Simulation summary

- trigonal In₂NP (No. 156): GGA-PBEsol lowest Γ-point phonon frequency excluding acoustic modes (imaginary reported as negative) 57.34 cm^-1, coefficient of linear expansion at 300 K averaged over the three principal axes 5.163 ppm/K, basal-plane linear expansion coefficient α_⊥ at 300 K 6.071 ppm/K, c-axis coefficient of thermal expansion (CTE) at 300 K 3.346 ppm/K, overall Grueneisen parameter (T = 300 K) 0.742, isobaric heat capacity at 300 K 87.16 J/(mol K)